{"compound": "MgSc3Cu2", "space_group": "P4/mmm", "method": "AM05", "cell volume (6 atoms) [Å³]": 112.9}
{"compound": "RuRhAl2", "space_group": "P4/mmm", "method": "DFT-PBEsol", "unit-cell volume [Å³]": 52.46, "number of atoms in the cell": 4, "volume per atom [Å³]": 13.11}
{"compound": "ordered GaP0.5Sb0.5", "space_group": "P-4m2", "method": "PET-OMat-S (machine-learned potential)", "unit cell volume (4 atoms) [Å³]": 101.0, "volume per atom [Å³]": 25.24}
{"compound": "SnGeS2", "space_group": "P4/mmm", "method": "DFT-r2SCAN", "volume of the conventional unit cell [Å³]": 88.74, "number of formula units Z": 1, "volume per atom [Å³]": 22.19}